Sr₂CmSbO₆ [P2₁/c] | r2SCAN shifted to the HSE06 gap | refractive index at 589 nm for light polarized nearly perpendicular to the ab plane: 1.94 | refractive index along the b axis at 589 nm: 1.95 | refractive index n at 9° from [100] (λ = 589 nm): 1.96
C₁₄H₂₁NO [P2₁] | r2SCAN+rVV10 shifted to the HSE06 gap | refractive index along the b axis at 589 nm: 1.66 | refractive index (589 nm, 13° from c): 1.66 | refractive index n at 24° from [100] (λ = 589 nm): 1.70
K2NbI2Br4 [C2/m] | r2SCAN+rVV10 shifted to the HSE06 gap | refractive index along the b axis at 589 nm: 2.09 | refractive index (589 nm, 18° from c): 2.27 | refractive index n at 60° from [100] (λ = 589 nm): 2.42
BaMnSn2Br8 [P-1] | r2SCAN+U+rVV10 shifted to the HSE06 gap | refractive index (589 nm, 55° from c): 2.20 | index of refraction at 30° to the b-axis for a wavelength of 589 nm: 2.26 | refractive index (589 nm, 35° from c): 2.30
SnRbH [P2₁/m] | r2SCAN+rVV10 shifted to the HSE06 gap | refractive index n at 5° from [100] (λ = 589 nm): 2.38 | refractive index at 589 nm for light polarized nearly perpendicular to the ab plane: 3.00 | refractive index along the b axis at 589 nm: 4.30
VNaTeO₅ [P2₁/c] | r2SCAN shifted to the HSE06 gap | nc(589 nm): 2.06 | refractive index along the b axis at 589 nm: 2.06 | RI (589 nm, ⊥ bc plane): 2.14
SrNi₂(PO₄)₂·2H₂O [C2/m] | r2SCAN+U shifted to the HSE06 gap | refractive index along the b axis at 589 nm: 1.69 | refractive index n at 18° from [100] (λ = 589 nm): 1.70 | refractive index (589 nm, 43° from c): 1.73
VLi₂O₂F₂ [Cm] | r2SCAN+U shifted to the HSE06 gap | refractive index at 589 nm for light polarized nearly perpendicular to the ab plane: 1.82 | refractive index n at 9° from [100] (λ = 589 nm): 1.99 | refractive index along the b axis at 589 nm: 1.99
WSrBa₂O₆ [R3̄] | r2SCAN shifted to the HSE06 gap | refractive index for 589 nm light polarised normal to the c axis: 2.08 | nc(589 nm): 2.07
Fe₄MnSr₅O₁₀ [Fmmm] | r2SCAN+U shifted to the HSE06 gap | refractive index n along [100] at λ = 589 nm: 2.10 | refractive index along the b axis at 589 nm: 2.35 | nc(589 nm): 2.24
Ba(OH)Cl·4H₂O [P1̄] | r2SCAN+rVV10 shifted to the HSE06 gap | index of refraction at 20° to the b-axis for a wavelength of 589 nm: 1.56 | refractive index (589 nm, 29° from c): 1.57 | refractive index n at 23° from [100] (λ = 589 nm): 1.57
LiAg5Br6 [P3m1] | r2SCAN+rVV10 shifted to the HSE06 gap | refractive index for 589 nm light polarised normal to the c axis: 2.06 | nc(589 nm): 2.12
C₁₂H₁₄Cl₂O₅S [P1̄] | r2SCAN+rVV10 shifted to the HSE06 gap | index of refraction at 11° to the b-axis for a wavelength of 589 nm: 1.65 | refractive index n at 12° from [100] (λ = 589 nm): 1.87 | refractive index (589 nm, 34° from c): 1.89
FeLaO₄ [I4₁/amd] | r2SCAN+U shifted to the HSE06 gap | refractive index for 589 nm light polarised normal to the c axis: 3.03 | nc(589 nm): 3.44
Ba2Ca2Sb2Se [I4/mmm] | r2SCAN+rVV10 shifted to the HSE06 gap | refractive index for 589 nm light polarised normal to the c axis: 3.79 | nc(589 nm): 3.67
MoCaF₅ [C2/c] | r2SCAN+U shifted to the HSE06 gap | nc(589 nm): 1.51 | refractive index along the b axis at 589 nm: 1.52 | RI (589 nm, ⊥ bc plane): 1.54